Computed values

ZnSrOTe (1 0 0) (space group Cmc21, No. 36), 4.2 Å thick
functional: HSE06
CBM depth below vacuum: 2.40 eV

Mg5SrP4 (11-20) (space group P-3m1, No. 164), 4.2 Å thick
functional: HSE06
CBM depth below vacuum: 2.71 eV

HfSeTe (space group F-43m), (001) surface, 10.9 Å film
functional: r2SCAN
CBM depth below vacuum: 5.08 eV

CaCO3 (-1 1 1) (space group P-1, No. 2), terminated by 2 O over O, from the bulk band edges
functional: HSE06
CBM depth below vacuum: 0.27 eV

Y5Gd11O24 (1 1 0) (space group C2, No. 5), terminated by GdO2 over Y2O2, GdO2, GdO3, 2 Gd and GdO3, from the bulk band edges
functional: r2SCAN
CBM depth below vacuum: 0.95 eV

Sr2Cu2CoO2Se2 (space group I4/mmm), (001) surface, ending in half a plane of Cu over Se, from the bulk band edges
functional: r2SCAN
CBM depth below vacuum: 3.77 eV

Ti2RuNiSb2 (space group I-42d), (110) surface, 10.6 Å film
functional: HSE06
CBM depth below vacuum: 3.85 eV

SrS2O6 (space group R3, No. 146), 2D form, number of layers: 3
functional: r2SCAN
CBM depth below vacuum: 2.02 eV

PtSSe (space group R-3m, No. 166), 2D form, 1 monolayer
functional: r²SCAN+rVV10
remark: doubtful
CBM depth below vacuum: 4.13 eV

ScInSnF6 (space group P3), sheet, 1 layer
functional: HSE06
remark: doubtful
CBM depth below vacuum: 3.26 eV

SnSO4 (0 1 1) (space group P-1, No. 2), terminated by Sn over 2 O, from the bulk band edges
functional: r²SCAN+rVV10
CBM depth below vacuum: 1.39 eV

chiolite Al3Na5F14 (1 0 1), terminated by F over F and F, from the bulk band edges
functional: r2SCAN
CBM depth below vacuum: 1.59 eV

C8HN4O2Rb (1 0 0) (space group P21/c, No. 14), terminated by OH over RbCN2, from the bulk band edges
functional: HSE06
CBM depth below vacuum: 3.67 eV

Bi2O2S (1 0 0) (space group Pnnm, No. 58), terminated by O over Bi and S, from the bulk band edges
functional: r2SCAN
CBM depth below vacuum: 3.92 eV

CaAgSb (space group P63mc), (10-10) surface, ending in half a plane of Ca over AgSb, from the bulk band edges
functional: r²SCAN+rVV10
CBM depth below vacuum: 1.69 eV

AlGa2N3 (1 0 0) (space group Imm2, No. 44), terminated by AlGa2N3 over AlGa2N3, from the bulk band edges
functional: HSE06
CBM depth below vacuum: 2.84 eV

VAlO4 (1 0 0) (space group C2221, No. 20), terminated by Al over 2 O, from the bulk band edges
functional: HSE06
CBM depth below vacuum: 4.23 eV

TiLaO3 (0 0 1) (space group C2/m, No. 12), 5.8 Å thick
functional: MGGAC
CBM depth below vacuum: 2.46 eV

Ga4GeSb2Te (0 0 1) (space group I-42m, No. 121), terminated by a half layer of Ga over 2 Sb, from the bulk band edges
functional: r²SCAN+rVV10
CBM depth below vacuum: 3.93 eV

WMnBaO6 (11-20) (space group P312, No. 149), 5.1 Å thick
functional: r2SCAN
CBM depth below vacuum: 4.83 eV

InRbS2 (1 1 0) (space group C2/c, No. 15), terminated by 2 S over In, from the bulk band edges
functional: HSE06
CBM depth below vacuum: 2.79 eV

KNaThF6 (space group P-3), (10-10) surface, ending in half a plane of Na over F, from the bulk band edges
functional: r2SCAN
CBM depth below vacuum: 0.48 eV

WSc6O12 (0001) (space group R-3, No. 148), terminated by 3 O over 3 O and 3 Sc, from the bulk band edges
functional: r2SCAN
CBM depth below vacuum: 3.41 eV

C8H8Cu2N8 (0 1 1) (space group P21/c, No. 14), terminated by Cu (out of Cu2C2N) over C, N, N2H, H, CuC2N (out of Cu2C2N) and N, from the bulk band edges
functional: HSE06
CBM depth below vacuum: 1.85 eV